r2SCAN+rVV10 predicts that triclinic aluminum tin oxide Al2SnO5 in No. 2 has a unit-cell volume (32 atoms) of 343.7 Å³.

r2SCAN+rVV10 gives triclinic C32H20N4 in No. 2 a volume of the unit cell of 561.7 Å³, a number of formula units Z of 1 and a volume per atom of 10.03 Å³.